{"formula": "glassy Si-Y-Ta-O (cation ratio Si:Y:Ta = 74:21:5)", "xc": "HSE06", "remark": "a learned potential made the glass", "calculated band gap E_g including band-tail states [eV]": 5.367}
{"formula": "glassy Si27.5Y11.8O36.4N24.3", "xc": "HSE06", "remark": "a learned potential made the glass", "calculated band gap E_g including band-tail states [eV]": 4.321}